Ti6O (#162) (at a temperature of 600 K) was studied in r²SCAN, where its phonon frequency below which 50% of the heat is carried equals 131 cm-1 and its phonon frequency below which 90% of the heat is carried equals 209 cm-1.

Within r²SCAN, Cu2Cr3GeS8 (#166) (at a temperature of 300 K) is found to have a phonon frequency below which 50% of the heat is carried of 46 cm-1 and a phonon frequency below which 90% of the heat is carried of 96 cm-1.

Within r²SCAN, CaO2 (#33) (at a temperature of 300 K) is found to have a phonon frequency below which 50% of the heat is carried of 106 cm-1 and a phonon frequency below which 90% of the heat is carried of 236 cm-1.

Within r²SCAN+U, MnRhTeO6 (#163) (at a temperature of 600 K) is found to have a phonon frequency below which 50% of the heat is carried of 77 cm-1 and a phonon frequency below which 90% of the heat is carried of 188 cm-1.

NiPt2Se6 (#12) (at a temperature of 600 K) was studied in r²SCAN+rVV10, where its phonon frequency below which 50% of the heat is carried equals 51 cm-1 and its phonon frequency below which 90% of the heat is carried equals 101 cm-1.